| Crystal | Space group | Functional | Computed energy gap [eV] |
|---|---|---|---|
| Ir36Zn36B | P3m1 | r²SCAN | 0.0 |